Calculated properties

1. TiFe3O6 (Cm): r2SCAN+U, by a search for non-collinear orders net moment μ_net with unconstrained spin directions 0.49 μB per formula unit